MoNiPt₆ intermetallic (space group No. 12)
functional: r2SCAN
Fermi-level DOS including spin-orbit effects: 0.86 per eV per atom